Calculations on tetragonal bismuth oxide bromide with r2SCAN meta-GGA yield a conventional cell volume of 131.6 Å³ and a number of atoms in the cell of 6. With HSE06+D3, we obtain for CeRhIn5 (P4/mmm) a conventional cell volume (Z = 1) of 156.2 Å³ and a volume per atom of 22.31 Å³. Calculations on trigonal Sn4GePb3 (P3m1) with DFT (PBEsol) yield a conventional cell volume of 283.9 Å³ and a number of atoms in the cell of 8. With r2SCAN meta-GGA, we obtain for Ir3Ge (I4/mcm) a conventional cell volume of 228.3 Å³, a number of formula units Z of 4 and a volume per atom of 14.27 Å³. With r2SCAN meta-GGA, we obtain for tetragonal Sc2IrGa2 intermetallic (P4/mbm) a conventional cell volume of 173.3 Å³ and a number of atoms in the cell of 10. Calculations on monoclinic cesium scandium selenide (Cs3ScSe3) (C2/m) with r2SCAN+rVV10 yield a conventional cell volume of 1144 Å³, a number of atoms in the cell of 28 and a volume per atom of 40.85 Å³. Calculations on ZrTiCo2Cu2In2 (P-4m2) with r2SCAN+SOC yield a conventional cell volume (8 atoms) of 119.7 Å³. With DFT (PBEsol), we obtain for trigonal B3AlN4 (P3m1) a conventional cell volume (8 atoms) of 55.95 Å³. Calculations on bcc tantalum with EAM (force field) yield a conventional cell volume of 36.02 Å³, a number of atoms in the cell of 2 and a volume per atom of 18.01 Å³. With DFT (PBEsol), we obtain for orthorhombic copper mercury tin telluride (Cu2HgSnTe4) (Fmm2) a conventional cell volume of 945.9 Å³, a number of formula units Z of 4 and a volume per atom of 29.56 Å³. With PBE+D3, we obtain for tetragonal La4InSbS9 (P4_12_12) a conventional cell volume of 2924 Å³, a number of atoms in the cell of 120 and a volume per atom of 24.37 Å³. Calculations on cubic NaPb3 intermetallic (Pm-3m) with DFT (PBE) yield a conventional cell volume of 120.9 Å³ and a number of atoms in the cell of 4. With DFT (PBEsol), we obtain for trigonal aluminum niobium carbide (AlNbC2) (P3m1) a conventional cell volume of 94.78 Å³, a number of formula units Z of 2 and a volume per atom of 11.85 Å³. Calculations on cubic FeIr3 intermetallic (Pm-3m) with HISS (remark: not the ground state; doubtful) yield a conventional cell volume (Z = 1) of 52.05 Å³. Calculations on tetragonal BaAg2Al2 intermetallic (I4/mmm) with r2SCAN meta-GGA yield a conventional cell volume of 239.1 Å³ and a number of formula units Z of 2. With r2SCAN meta-GGA, we obtain for Au5Cu4 (I4/mmm) a conventional cell volume of 269.3 Å³, a number of atoms in the cell of 18 and a volume per atom of 14.96 Å³. Calculations on hexagonal Hg3PAs (P-6m2) with DFT (PBEsol) yield a conventional cell volume of 127.9 Å³, a number of atoms in the cell of 5 and a volume per atom of 25.59 Å³. Calculations on VCrB2 (Cm) with SevenNet-0 (machine-learned potential) yield a conventional cell volume of 279.7 Å³ and a number of formula units Z of 8. With rMS-RPBEl, we obtain for monoclinic Sr2Zn4AlInSi2 (C2) a conventional cell volume of 416.5 Å³ and a number of formula units Z of 2. Calculations on orthorhombic strontium scandate (Ama2) with r2SCAN+rVV10 yield a conventional cell volume of 466.7 Å³, a number of formula units Z of 4 and a volume per atom of 16.67 Å³. With PET-OMAD-S (machine-learned potential), we obtain for monoclinic Ni8GeSi3 (Pm) a conventional cell volume of 130.1 Å³ and a number of formula units Z of 1. With r2SCAN meta-GGA, we obtain for Ba3NiNb2O9 (P-3m1) a conventional cell volume (Z = 1) of 203.2 Å³ and a volume per atom of 13.55 Å³. With MACE-MPA-0 (machine-learned potential), we obtain for tetragonal strontium barium telluride (Sr4BaTe5) (I4/mmm) a conventional cell volume of 784.8 Å³, a number of formula units Z of 2 and a volume per atom of 39.24 Å³. Calculations on monoclinic Na2Mn2C12O12·2H2O (P2_1/c) with r2SCAN meta-GGA yield a conventional cell volume of 751.4 Å³, a number of atoms in the cell of 68 and a volume per atom of 11.05 Å³. With DFT (PBEsol), we obtain for trigonal Sn2Ge5Si (P3m1) a conventional cell volume of 202.0 Å³ and a number of formula units Z of 1. Calculations on LiPu2Cl8 (C2/m) with r2SCAN+rVV10 yield a conventional cell volume of 532.2 Å³ and a number of atoms in the cell of 22. Calculations on hexagonal Co3Ag intermetallic (P-6m2) with r2SCAN meta-GGA yield a conventional cell volume (Z = 1) of 50.14 Å³. Calculations on tetragonal hafnium ruthenium nickel silicide (HfRuNiSi2) (I-4m2) with r2SCAN meta-GGA yield a conventional cell volume (Z = 2) of 142.5 Å³ and a volume per atom of 14.25 Å³. Calculations on rhombohedral rubidium lanthanum sulfide (RbLaS2) (R-3m) with WC yield a conventional cell volume (hexagonal axes) of 360.2 Å³, a number of atoms in the cell of 12 and a volume per atom of 30.01 Å³. With MACE-MPA-0 (machine-learned potential), we obtain for monoclinic Cd3SSe2 (Cm) a conventional cell volume of 693.8 Å³ and a number of formula units Z of 4. Calculations on hexagonal Ta2Mo3C2N3 (P-6m2) with vdW-DF-cx yield a conventional cell volume (10 atoms) of 104.7 Å³. Calculations on orthorhombic lutetium aluminum carbide (LuAlC) (Cmcm) with r2SCAN+rVV10 yield a conventional cell volume of 182.4 Å³ and a number of atoms in the cell of 12.